Calculated properties

| crystal | space group | functional | result |
|---|---|---|---|
| MgSc2Hf | Cmmm | BEEF-vdW | volume of the unit cell 186.7 Å³; number of atoms in the cell 8; volume per atom 23.34 Å³ |
| A15 Mo3Sn | Pm-3n | PET-OMat-S (machine-learned potential) | cell volume (8 atoms) 133.2 Å³ |
| TmO(OH) | Pmn21 | optB86b-vdW | unit cell volume 87.92 Å³; number of atoms in the cell 8; volume per atom 10.99 Å³ |
| GeTaCSn | P3m1 | DFT (PBEsol) | conventional cell volume (Z = 2) 143.2 Å³ |
| Li2CuBi | Fm-3m | PET-MAD-S 1.6 (machine-learned potential) | unit cell volume (Z = 4) 268.2 Å³ |
| Pb2TeO5 | C2/c | r2SCAN meta-GGA | unit cell volume (Z = 4) 474.9 Å³ |
| Li3NbS4 | P-43m | DFT (PBE) | conventional cell volume 228.0 Å³; number of formula units Z 1 |
| MoWO4 | P-6m2 | PBE+D3(BJ) | volume of the unit cell 69.02 Å³; number of formula units Z 1 |